DFT results

Cl₄GaLi in P2₁/c, no. 14 / r2SCAN / electron Frohlich coupling: 3.58 / electron polaron binding: 121 meV / electron polaron mass: 1.5 m_e / mean longitudinal polar phonon: 32 meV
Ag₂BeS₄Si in I4̄, no. 82 / r2SCAN (remark: signs depend on the cell's orientation) / ions' part of the Pockels coefficient (r41): -1.10 pm/V / ions' part of the Pockels coefficient (r63): -0.98 pm/V / ions' part of the Pockels coefficient (r13): -0.15 pm/V / ions' part of the Pockels coefficient (r51): 0.12 pm/V
non-crystalline Al₀.₇₃La₀.₂₇O₁.₁₄₇N₀.₂₃₅ / r2SCAN+rVV10 (remark: a learned potential made the glass; this method failed its lab check; its conductivities tend to be low) / Allen-Feldman thermal conductivity (600 K): 1.14 W/(m K)
C₁₀H₇Cu₃I₂N₂S in C2/m, no. 12 / r2SCAN+rVV10 / hole mass (at 2° from a): 1.4 m_e / hole mass (along b): 1.9 m_e / hole mass (at 2° from the normal to the ab plane): 28 m_e
O₃ScY in P6₃cm, no. 185, absolute temperature 300 K / r2SCAN / frequency below which heat is carried in 100 nm grains (50%): 96 cm-1 / frequency below which heat is carried in 100 nm grains (90%): 239 cm-1
GeInSe in R3̄m, no. 166, absolute temperature 300 K / r2SCAN+rVV10 / cubic forces at classical thermal displacements percent of harmonic: 17 / four phonon percent of heat carrying phonons scattering: 13 / tunnelling percent of conductivity: 0.00
O₁₂Sc₄Zr₃ in P1̄, no. 2 / diffusion Monte Carlo on cohesion (with LDA's fixed nodes, against r2SCAN) / correction by diffusion Monte Carlo to the cohesive energy: 0.04 eV per atom
P63mc CdS(10-10) on Pm-3m Na3OCl(110), fit 2 / r2SCAN+rVV10 with HSE06 band edges / valence offset (film less substrate): -0.193 eV / conduction offset (film less substrate): -1.66 eV
cubic F₆Rb₂Ti / r2SCAN / nearest neighbours (Ti–F): 1.87 Å / nearest neighbours (Rb–F): 3.04 Å
Co₃VY in P3m1, no. 156 / r2SCAN / volume: 14 Å³ per atom
Hf₃S₆Sc in C2/m, no. 12 / r2SCAN / absorption of a small sphere in water (400 to 700 nm): 19 μm²/μm³ / absorption of a small sphere in water (700 to 1350 nm): 17 μm²/μm³
F4̄3m GaSb(110)/I4̄2d CuInTe₂(110) interface / r2SCAN+rVV10 with HSE06 band edges / valence offset (film less substrate): 0.360 eV / conduction offset (film less substrate): 0.143 eV
V5Ir in Cmmm / r2SCAN / volume: 13 Å³ per atom
Rb₂S₆TaU in R3̄m, no. 166 / r2SCAN+rVV10 shifted to the HSE06 gap / calculated onset above band gap: 0.20 eV / onset of direct absorption at 10 per μm: 1.06 eV / direct absorption at 589 nm: 14 per μm / efficiency of an ideal solar cell 0.5 μm thick by direct absorption: 21.6 %
B₃O₉RbZn₄ in P2/c, no. 13, Li-for-Zn substitution (Li_Zn), Wyckoff site 4g, x = 0.49, y = 0.15, z = 0.12, growth conditions minimizing the defect's E_form / r2SCAN with HSE06 band edges (remark: further charges may be stable) / formation energy with Fermi level at valence band top (charge 0): 1.02 eV / formation energy with Fermi level at valence band top (charge -1): 2.55 eV
La2Ir4InGe3 in P-4m2 / r2SCAN / mean Bader charge (La): 1.65 e / mean Bader charge (Ir): -1.12 e / mean Bader charge (In): 0.56 e / mean Bader charge (Ge): 0.21 e
F₆SrV in P1̄, no. 2 / r2SCAN+U / energy above hull: 0.0 meV/atom / density: 4.19 g/cm³
S₃Ti in P2₁/m, no. 11, Co-for-Ti substitution (Co_Ti), 1 of 8 replaced / r2SCAN+rVV10 / net spin moment of the cell: 1 μB / largest spin moment on one atom: 1.165 μB
CoFe₂Zr₃ in P4/mmm, no. 123 / r2SCAN / plasma frequency: 4.77 eV / rms Fermi velocity: 4.27 ×10⁵ m/s / resistivity times mean free path: 11.1 ×10⁻¹⁶ Ω m² / lowest plasma frequency: 4.50 eV / highest plasma frequency: 4.90 eV / resistivity times mean free path along best axis: 10.3 ×10⁻¹⁶ Ω m²
OSc₄ in Pm3̄m, no. 221 / r2SCAN / reflectance (450 nm): 40 % / reflectance (550 nm): 49 % / reflectance (633 nm): 52 % / reflectance (650 nm): 51 %
In₀.₄₃₇₅Al₀.₁₈₇₅Ga₀.₃₇₅As/InₓAl₁₋ₓAs (x = 0.25) heterojunction, coherently strained to (001)-oriented GaP₀.₃₇₅Sb₀.₆₂₅ / HSE06+SOC / electron barrier from the first layer into the second: 0.591 eV / hole barrier from the first layer into the second: 0.237 eV / calculated first layer's gap: 0.973 eV / calculated second layer's gap: 1.800 eV
6H-SiC in P63mc / WC / calculated band gap: 1.9 eV; vs experiment: band gap = 2.9 eV (6H, 300 K, indirect)
R3m NiS(112̄0) contact on Fdd2 PtF₄(010) / r2SCAN+rVV10 with HSE06 band edges (remark: this method failed a lab check: a barrier's change between two metals on one substrate) / electron barrier: 0.974 eV / hole barrier: 2.33 eV
MnO₂₄P₆Sb₃ in P1, no. 1 / r2SCAN+U / magnetic moment: 0.1 μB per atom